Simulation summary

crystal, symmetry, functional, result
SiO2 (silicon dioxide), "Cmc21, #36", DFT-r2SCAN, average atomic basin volume of silicon from Bader analysis 2.7 Å³; average atomic basin volume of oxygen from Bader analysis 18.8 Å³
Rb3Ce2ScS6, "C2/m, #12", r²SCAN+rVV10, average atomic basin volume of rubidium from Bader analysis 27.6 Å³; average atomic basin volume of cerium from Bader analysis 20.5 Å³; average atomic basin volume of scandium from Bader analysis 10.7 Å³; average atomic basin volume of sulfur from Bader analysis 33.0 Å³
LaNpN3, "Imma, #74", DFT-r2SCAN, average atomic basin volume of lanthanum from Bader analysis 19.2 Å³; average atomic basin volume of neptunium from Bader analysis 14.3 Å³; average atomic basin volume of nitrogen from Bader analysis 13.5 Å³
Na2CeCrSe4, "P2/m, #10", DFT-r2SCAN, average atomic basin volume of sodium from Bader analysis 9.8 Å³; average atomic basin volume of cerium from Bader analysis 20.0 Å³; average atomic basin volume of chromium from Bader analysis 12.2 Å³; average atomic basin volume of selenium from Bader analysis 35.8 Å³
KNaBa2(BO3)2, "C2/m, #12", DFT-r2SCAN, average atomic basin volume of potassium from Bader analysis 17.1 Å³; average atomic basin volume of sodium from Bader analysis 8.2 Å³; average atomic basin volume of barium from Bader analysis 23.8 Å³; average atomic basin volume of boron from Bader analysis 1.8 Å³; average atomic basin volume of oxygen from Bader analysis 16.3 Å³
MgCoNi, "Amm2, #38", DFT-r2SCAN, average atomic basin volume of magnesium from Bader analysis 5.6 Å³; average atomic basin volume of cobalt from Bader analysis 16.4 Å³; average atomic basin volume of nickel from Bader analysis 17.1 Å³
Tl3NpTi2Te6, "C2/m, #12", r²SCAN+rVV10, average atomic basin volume of thallium from Bader analysis 31.1 Å³; average atomic basin volume of neptunium from Bader analysis 23.5 Å³; average atomic basin volume of titanium from Bader analysis 12.6 Å³; average atomic basin volume of tellurium from Bader analysis 39.0 Å³
Sc4SiSe3, "P2/c, #13", DFT-r2SCAN, average atomic basin volume of scandium from Bader analysis 11.5 Å³; average atomic basin volume of silicon from Bader analysis 29.8 Å³; average atomic basin volume of selenium from Bader analysis 29.5 Å³
MgMn8Si10O30, "P1, #1", r²SCAN+U, average atomic basin volume of magnesium from Bader analysis 5.3 Å³; average atomic basin volume of manganese from Bader analysis 9.9 Å³; average atomic basin volume of silicon from Bader analysis 2.8 Å³; average atomic basin volume of oxygen from Bader analysis 15.1 Å³
Y3Zn4Al2, C2/m, DFT-r2SCAN, average atomic basin volume of yttrium from Bader analysis 16.6 Å³; average atomic basin volume of zinc from Bader analysis 23.5 Å³; average atomic basin volume of aluminum from Bader analysis 19.9 Å³
Ta2Cr3Si, P63/mmc, DFT-r2SCAN, average atomic basin volume of tantalum from Bader analysis 14.9 Å³; average atomic basin volume of chromium from Bader analysis 12.0 Å³; average atomic basin volume of silicon from Bader analysis 15.6 Å³
Ti3MoC4, "I4/mmm, #139", DFT-r2SCAN, average atomic basin volume of titanium from Bader analysis 7.7 Å³; average atomic basin volume of molybdenum from Bader analysis 11.1 Å³; average atomic basin volume of carbon from Bader analysis 11.7 Å³